DFT results

r2SCAN+rVV10 run on BaH2 (P4/nmm) finished: unit cell volume (6 atoms) = 110.5 Å³
PBE run on fcc Ca (Fm3̄m) finished: unit cell volume (4 atoms) = 168.3 Å³, volume per atom = 42.08 Å³